DFT results

r2SCAN + spin-orbit coupling run on BaCaPb (Pnma, #62) (remark: The undoped crystal's own electrons and holes change the coefficient by 10 μV/K or more up to 10¹⁹ per cm³ at 600 K and up to 10²⁰ at 900 K, and the second set's often at heavier doping and lower temperature too. Those values, of which some even have their sign reversed, hang on the gap, and on giving electrons and holes the same relaxation time. r2SCAN usually makes a gap too narrow) finished: Seebeck coefficient at zero doping and 300 K with 1/τ(E) ∝ DOS(E) = -530 μV K⁻¹, Seebeck coefficient at zero doping and 600 K with 1/τ(E) ∝ DOS(E) = -278 μV K⁻¹, Seebeck coefficient at zero doping and 900 K with 1/τ(E) ∝ DOS(E) = -190 μV K⁻¹
r2SCAN + spin-orbit coupling run on SbSe2 (C2/m, #12) (remark: The undoped crystal's own electrons and holes change the coefficient by 10 μV/K or more up to 10¹⁹ per cm³ at 900 K, and the second set's often at heavier doping and lower temperature too. Those values hang on the gap, and on giving electrons and holes the same relaxation time. r2SCAN usually makes a gap too narrow. HSE06 gives these bands a gap of 1.14 eV) finished: Seebeck coefficient at zero doping and 600 K with 1/τ(E) ∝ DOS(E) = -661 μV K⁻¹, Seebeck coefficient at zero doping and 900 K with 1/τ(E) ∝ DOS(E) = -428 μV K⁻¹
HSE06 + spin-orbit coupling run on Y2CH2 (P-3m1) finished: Seebeck coefficient at zero doping and 300 K with 1/τ(E) ∝ DOS(E) = 88 μV K⁻¹, Seebeck coefficient at zero doping and 600 K with 1/τ(E) ∝ DOS(E) = 81 μV K⁻¹, Seebeck coefficient at zero doping and 900 K with 1/τ(E) ∝ DOS(E) = 67 μV K⁻¹
HSE06 + spin-orbit coupling run on PtSnSe (Pca21, #29) finished: Seebeck coefficient at zero doping and 600 K with 1/τ(E) ∝ DOS(E) = -522 μV K⁻¹, Seebeck coefficient at zero doping and 900 K with 1/τ(E) ∝ DOS(E) = -341 μV K⁻¹
HSE06 + spin-orbit coupling run on Ca2GaGeP (P21/m, #11) finished: Seebeck coefficient at zero doping and 300 K with 1/τ(E) ∝ DOS(E) = 561 μV K⁻¹, Seebeck coefficient at zero doping and 600 K with 1/τ(E) ∝ DOS(E) = 301 μV K⁻¹, Seebeck coefficient at zero doping and 900 K with 1/τ(E) ∝ DOS(E) = 210 μV K⁻¹
r2SCAN + spin-orbit coupling run on KBa4Sb3O (I4/mcm) (remark: The undoped crystal's own electrons and holes change the coefficient by 10 μV/K or more up to 10¹⁸ per cm³ at 900 K, and the second set's often at heavier doping and lower temperature too. Those values hang on the gap, and on giving electrons and holes the same relaxation time. r2SCAN usually makes a gap too narrow. HSE06 gives these bands a gap of 1.59 eV) finished: Seebeck coefficient at zero doping and 600 K with 1/τ(E) ∝ DOS(E) = -868 μV K⁻¹, Seebeck coefficient at zero doping and 900 K with 1/τ(E) ∝ DOS(E) = -655 μV K⁻¹
r2SCAN + spin-orbit coupling run on Ti2Ru3As2 (R3m, #160) (remark: The undoped crystal's own electrons and holes change the coefficient by 10 μV/K or more up to 10¹⁸ per cm³ at 600 K and up to 10¹⁹ at 900 K, and the second set's often at heavier doping and lower temperature too. Those values hang on the gap, and on giving electrons and holes the same relaxation time. r2SCAN usually makes a gap too narrow. HSE06 gives these bands a gap of 0.86 eV) finished: Seebeck coefficient at zero doping and 300 K with 1/τ(E) ∝ DOS(E) = 783 μV K⁻¹, Seebeck coefficient at zero doping and 600 K with 1/τ(E) ∝ DOS(E) = 410 μV K⁻¹, Seebeck coefficient at zero doping and 900 K with 1/τ(E) ∝ DOS(E) = 293 μV K⁻¹
r2SCAN + spin-orbit coupling run on PbFCl-type NdSeF finished: Seebeck coefficient at zero doping and 600 K with 1/τ(E) ∝ DOS(E) = -636 μV K⁻¹, Seebeck coefficient at zero doping and 900 K with 1/τ(E) ∝ DOS(E) = -512 μV K⁻¹